ZrIr3 in Pm-3m, with the lattice vectors of TiIr3
functional: GGA-PBEsol
mean nearest-neighbor separation: 2.711 Å
mean Zr-site bond distance (CN = 12): 2.711 Å

SbAlP2 in Cm
functional: PET-MAD-S 1.6 (machine-learned potential)
lowest zone-center optical phonon frequency (negative if imaginary): 61.62 cm⁻¹